Within r²SCAN, HfMn2Ni9 (space group P4/mmm) is found to have a magnetisation of 0.93 T and a spin polarisation at Fermi level of -9 %. Within r2SCAN + spin-orbit coupling, orthorhombic Ga2Se3 (space group Imm2) (remark: The undoped crystal's own electrons and holes change the coefficient by 10 μV/K or more up to 10¹⁸ per cm³ at 900 K, and the second set's often at heavier doping and lower temperature too. Those values hang on the gap, and on giving electrons and holes the same relaxation time. r2SCAN usually makes a gap too narrow. HSE06 gives these bands a gap of 1.61 eV) is found to have a undoped conductivity over relaxation time (600 K) of 0.00011 ×10¹⁸ per Ω m s and a undoped conductivity over relaxation time (900 K) of 0.0072 ×10¹⁸ per Ω m s. Ge2NpO8Y (space group I-4m2) was studied in HSE, where its calculated band gap equals 2.41 eV. Within GGA-PBEsol, yttrium tantalate (space group Cmc2_1) is found to have a lowest optical phonon at the zone centre (negative if imaginary) of 69.89 cm⁻¹, a mean electronic relative permittivity of 4.874 and a long-wavelength refractive index (mean over directions) of 2.208. Within MACE-MPA-0+D3(BJ) (machine-learned potential), LiMgRbSe2 (space group I-4m2) is found to have a lowest optical phonon at the zone centre (negative if imaginary) of 55.91 cm⁻¹. N-type conduction in BaBeO4Si (space group Cm) was studied in HSE06 + spin-orbit coupling, where its Seebeck coefficient at 900 K (doping 1e+18 per cm³) equals -546 μV/K, its Seebeck coefficient at 900 K (doping 1e+19 per cm³) equals -349 μV/K and its Seebeck coefficient at 900 K (doping 1e+20 per cm³) equals -165 μV/K. Within r²SCAN, GeRh3Zr2 (space group P6_3/mmc) is found to have an electrons per atom (filled shells, Zr 4d) of 2.9, a band centre from the Fermi level (filled shells, Zr 4d) of -2.57 eV, an electrons per atom (filled shells, Rh 4d) of 8.3, a band centre from the Fermi level (filled shells, Rh 4d) of -3.04 eV, an electrons per atom (filled shells, Ge 4s) of 1.3 and a band centre from the Fermi level (filled shells, Ge 4s) of -9.74 eV. Within r2SCAN+rVV10, Mg2Cd2Te3Se (space group C2) is found to have an electron mass (at 24° from the normal to the ab plane) of 0.17 m_e, an electron mass (along b) of 0.17 m_e and an electron mass (at 24° from a) of 0.18 m_e. The (100) surface of Ni3PtSi4 (space group Pm) (ending in Si over 2 Ni and, on the other side, ending in Si over NiPt, Si and Si) was studied in r²SCAN, where its mean surface energy equals 2.16 J/m² and its mean tensile surface stress averaged over directions equals 2.3 N/m. Pd2Cu5Ag (space group I4/mmm) was studied in r²SCAN, where its mean Bader basin volume (Pd) equals 16.0 Å³, its mean Bader basin volume (Cu) equals 11.7 Å³ and its mean Bader basin volume (Ag) equals 14.7 Å³. Within HSE, BiS5SbSr2 (space group Cmc2_1) is found to have a calculated band gap of 0.71 eV. Within r2SCAN+rVV10, GeSSe3 (space group P1) (spin polarisation off) is found to have a volume of 26.5 Å³/atom. Within r²SCAN, Mo4NbW3 (space group Pmmm) is found to have a states at the Fermi level of 0.46 per eV per atom. C2Nb4SSeTe2 (space group Cm) (ε_biax = +1.5% in the (100) plane) was studied in rVV10, where its lowest optical phonon at the zone centre (negative if imaginary) equals 87.70 cm⁻¹. Within r2SCAN+U+rVV10, FeAlBr6 (space group Cm) is found to have a field gradient Vzz (Fe) of 8.93 ×10²¹ V/m², a field gradient's asymmetry (Fe) of 0.93, a field gradient Vzz (Al) of -2.94 ×10²¹ V/m², a field gradient's asymmetry (Al) of 0.82, a quadrupole coupling size (Al) of 10.4 MHz and a highest NQR line (Al) of 2.84 MHz. C7H5ClN2O2 (space group P-1) was studied in r2SCAN+rVV10, where its bulk over shear modulus equals 2.14, its longitudinal sound speed equals 3.41 km/s, its transverse sound speed equals 1.83 km/s, its mean sound speed equals 2.04 km/s, its Debye temperature equals 273 K and its minimum lattice thermal conductivity equals 0.79 W/(m K). The random-alloy phase of (ScxIn1−x)2Ge2O7 (x = 0.35) (space group C2/m) was studied in r²SCAN (remark: The cell didn't keep the structure that is given, since the atoms of one kind of site moved 0.09 Å together, so its values are those of a distorted form), where its energy of formation equals -2.16 eV/atom. Within r2SCAN+rVV10, Cu3In4N5Sr8 (space group Immm) is found to have a density of 5.35 g/cm³, an energy above competing phases of -10 meV/atom, a cohesive energy of 3.78 eV/atom and a states at Fermi level of 0.15 per eV per atom. When it is measured, the density is 5.26 g/cm³ (orthorhombic, single crystal, calculated from X-ray cell). Ba3Nb2O9 (space group P1) was studied in r²SCAN, where its density equals 5.43 g/cm³ and its cohesive energy equals 6.09 eV/atom. RuSSe (space group P2_13) was studied in r²SCAN, where its elastic constant (C11) equals 377 GPa, its elastic constant (C12) equals 58.6 GPa and its elastic constant (C44) equals 93.0 GPa. Within r²SCAN, CaNi5Si3 (space group Cmcm) is found to have a plasma frequency of 3.15 eV, a rms Fermi velocity of 3.47 ×10⁵ m/s, a resistivity times mean free path of 18.5 ×10⁻¹⁶ Ω m², a lowest plasma frequency of 2.72 eV, a highest plasma frequency of 3.61 eV and a resistivity times mean free path along best axis of 14.5 ×10⁻¹⁶ Ω m². Within r²SCAN, Ge2Ni9Si (space group P4/mmm) is found to have an absorption of a small sphere in water (400 to 700 nm) of 17 μm²/μm³ and an absorption of a small sphere in water (700 to 1350 nm) of 2.2 μm²/μm³. Within r2SCAN+rVV10, rock-salt NbN(100) on K2Te(111) (remark: this method failed a lab check: work of separation) is found to have a work of separation of 0.359 J/m². Within GGA-PBEsol, alpha-SnS (space group Pnma) (-2.4% biaxial strain in the (010) plane) (remark: doubtful: it relaxed to a cell whose proportions differ from the given one's by over 8%; without LO-TO splitting) is found to have a top optical phonon of 284 cm-1. Within r²SCAN, amorphous Ge0.19Si0.3Te0.14S0.37 (remark: a learned potential made the glass) is found to have a static dielectric constant of 10.215. Within r²SCAN, the dilute limit of Ni doping in pentaniobium trisilicide (space group P6_3/mcm) (remark: it replaces Si) is found to have a heat of solution at saturation of 0.76 eV and a change of volume of -1.1 Å³ per solute atom. Within r²SCAN, C1b MnPtSb is found to have a magnetisation of 0.81 T and a spin polarisation at Fermi level of 43 %. Experimentally, it has a saturation magnetisation of 0.691 T (bulk value, approximate). P63/mmc MoS2(0001) on Pnma NdBO3(011) was studied in r2SCAN+rVV10, where its work of separation equals 0.44 J/m², its shortest distance across equals 3.15 Å and its interface dipole equals 0.29 eV. Am4Cu3Ni (space group Pm) was studied in r²SCAN, where its sizes of spin moments (with spin-orbit coupling, Am) equals 6.20 μB, its sizes of spin moments (with spin-orbit coupling, Ni) equals 0.26 μB and its net spin moment (with spin-orbit coupling) equals 27.84 μB per formula unit. Within GGA-PBEsol, Bi2PSc6 (space group P-62m) is found to have a volume of 21.7 Å³/atom. CCsEr6I12 (space group R-3) (at T = 300 K) was studied in r2SCAN+rVV10, where its cubic forces at classical thermal displacements percent of harmonic equals 21, its four phonon percent of heat carrying phonons scattering equals 13 and its tunnelling percent of conductivity equals 15. AlCoO6Os (space group P-31c) was studied in HSE, where its calculated band gap equals 0.18 eV.